Q: What does r²SCAN+rVV10 give for monolayer Sb2Te3 on Pt3Sn(111) (remark: the sheet didn't stay whole)?
A: The unrelaxed work of separation is 2.03 J/m², the spacing is 2.50 Å, the work function of the contact is 5.26 eV and the change of vacuum level on adding the sheet is -0.492 eV.